Simulation summary

| crystal | space group | case | functional | result |
|---|---|---|---|---|
| Sn$_{3}$SbO$_{4}$F$_{3}$ | #146 | - | HSE | average electron effective mass 1.46 m_0 |
| AuAsO2 | C2 | - | r2SCAN+rVV10 | elastic stiffness constant C$_{44}$ 15.7 GPa; elastic stiffness constant C$_{55}$ 12.4 GPa; elastic stiffness constant C$_{66}$ 34.0 GPa; elastic stiffness constant C$_{15}$ 0.4 GPa; elastic stiffness constant C$_{25}$ 3.4 GPa; elastic stiffness constant C$_{35}$ -0.3 GPa |
| Mn$_{7}$Fe | #225 | - | r²SCAN | modulus of rigidity (G) 70 GPa |
| β-CaB$_{4}$O$_{7}$ | - | H$_{i}$ center, in the growth that favours it most | r2SCAN with HSE06 band edges | ΔE$_{f}$(q = +1) with the Fermi energy at the VBM -2.21 eV; ΔE$_{f}$(q = -1) with the Fermi energy at the VBM 7.53 eV |